{"compound": "YbRuB4", "space_group": "Pbam", "method": "r2SCAN", "ruthenium electric field gradient (Vzz) [×10²¹ V/m²]": 4.00, "asymmetry parameter η of the Ru EFG tensor": 0.31, "magnitude of CQ(Ru) [MHz]": 44.5, "highest ν_NQR(Ru) [MHz]": 13.1}
{"compound": "rhombohedral rubidium iodate (RbIO3)", "space_group": "R3m", "method": "r2SCAN", "rubidium electric field gradient (Vzz) [×10²¹ V/m²]": 0.57, "asymmetry parameter η of the Rb EFG tensor": 0.00, "magnitude of CQ(Rb) [MHz]": 1.86, "highest ν_NQR(Rb) [MHz]": 0.928, "iodine electric field gradient (Vzz) [×10²¹ V/m²]": -53.0, "asymmetry parameter η of the I EFG tensor": 0.00}
{"compound": "MgBe2Se3", "space_group": "Cc", "method": "r2SCAN", "magnesium electric field gradient (Vzz) [×10²¹ V/m²]": 0.42, "asymmetry parameter η of the Mg EFG tensor": 0.69, "magnitude of CQ(Mg) [MHz]": 2.04, "highest ν_NQR(Mg) [MHz]": 0.569}
{"compound": "GdZnTl", "space_group": "P63/mmc", "method": "r2SCAN", "gadolinium electric field gradient (Vzz) [×10²¹ V/m²]": -5.91, "asymmetry parameter η of the Gd EFG tensor": 0.00, "magnitude of CQ(Gd) [MHz]": 182, "highest ν_NQR(Gd) [MHz]": 90.8, "zinc electric field gradient (Vzz) [×10²¹ V/m²]": 4.70, "asymmetry parameter η of the Zn EFG tensor": 0.00}